When Si4HBr (space group P2/m) is calculated with r2SCAN+D4, the calculated excess of a free layer's least direct gap over its band gap is 0.00 eV, the depth of a free layer's highest filled level below the vacuum's is 5.57 eV, the step in the vacuum level across a free layer is 0.00 eV, the calculated excess of a free layer's band gap over the crystal's is 0.03 eV and the net moment of a free layer is 0 μB per nm². When monoclinic BiLaOS2 is calculated with rev-vdW-DF2, the calculated excess of a free layer's least direct gap over its band gap is 0.00 eV, the depth of a free layer's highest filled level below the vacuum's is 5.43 eV, the step in the vacuum level across a free layer is 0.00 eV, the calculated excess of a free layer's band gap over the crystal's is 0.18 eV and the net moment of a free layer is 0 μB per nm².